1. Ni(BF4)2 [C2/c]: r2SCAN+U+rVV10 mean phonon frequency ⟨ω⟩ for Ni atoms 217 cm-1, mean phonon frequency ⟨ω⟩ for B atoms 893 cm-1, mean phonon frequency ⟨ω⟩ for F atoms 376 cm-1